First-principles data

Formula & Space group & Case & Functional & Remark & Result \\
\hline
Rb7BaHfNb7O24 & R3m & - & r2SCAN & - & e$_{33}$,max 4.80 C/m²; maximum longitudinal piezoelectric strain coefficient 61.4 pC/N; g$_{33}$,max 102.2 mV m/N; max. piezoelectric shear coefficient d$_{shear}$ 119.9 pC/N; hydrostatic piezoelectric coefficient d$_h$ 18.4 pC/N; highest piezoelectric coupling k² for thickness-longitudinal vibration 34.6 % \\
monoclinic Fe$_3$Si$_2$O$_8$ & P2$_1$/c & - & r2SCAN+U & - & pressure coefficient of the highest-frequency mode 3.5 cm-1/GPa; γ$_i$ of the highest-frequency mode 0.42; lowest Grüneisen parameter among modes from 50 cm-1 upward -0.05; elastic bulk modulus 125 GPa \\
rock-salt ScS & Fm-3m & (111) surface, ending in half a plane of S over Sc & r2SCAN & - & direction-averaged surface stress (tensile positive) 1.4 N/m \\
ilmenite-type MnTiO$_3$ & - & - & B3LYP & - & theoretical energy band gap 3.85 eV \\
rhombohedral Na$_2$TlInF$_6$ & R3 & - & PBEsol & - & minimum optical phonon frequency ω$_{min}$ at the Γ point (imaginary modes negative) 51.55 1/cm; average electronic part of the relative permittivity 2.483; isotropically averaged refractive index n(λ → ∞) 1.576; birefringence Δn (n$_e$ − n$_o$) -0.007 \\
KReO4 & C2/c & - & HSE06 & - & theoretical maximum gap around the Fermi energy 5.421 eV; theoretical energy gap between occupied and unoccupied states 5.421 eV \\
PtGe & C2/m & - & r2SCAN & - & Im ε$_{inter}$ at ħω = 3 eV 19; Im ε$_{inter}$ at ħω = 5 eV 9.0 \\
monoclinic Ga$_3$AlN$_4$ & Pm & interstitial nitrogen, under the most favorable growth conditions for the defect & r2SCAN with HSE06 band edges & further charges may be stable & ΔH$_f$ (E$_F$ = E$_{VBM}$ + E$_g$/2) 5.45 eV \\